Computed values

[HSE06] Si6CSn4Ge in No. 1: formation energy referenced to the C2 phases of Si6CGe5 and Si6CSn5 = 23.81 meV per atom